Calculated properties

1. Al4Co5 (#139), fixed Fe4Co5 cell: HSE12s calculated band gap Eg 0.00 eV
2. BiSi3Sn3 (#14): DFT (r2SCAN) calculated band gap Eg 0.46 eV
3. Pd6TaZn (#123): hybrid DFT (HSE06) calculated band gap Eg 0.00 eV
4. BiCa4Ir (#15): DFT (r2SCAN) calculated band gap Eg 0.00 eV
5. PdGeO3 (Pmma): DFT (r2SCAN) calculated band gap Eg 1.25 eV
6. Hf2N2Te (#36): hybrid DFT (HSE06) calculated band gap Eg 2.17 eV
7. Cs4IrS4 (#12): HSEsol (remark: not the ground state) calculated band gap Eg 0.84 eV
8. CsNa2TcO4 (I-42m): hybrid DFT (HSE06) calculated band gap Eg 2.68 eV